r2SCAN gives Th6Zn3Ga2Al2Si7 in P3m1, No. 156 a unit cell volume of 423.2 Å³ and a number of atoms in the cell of 20.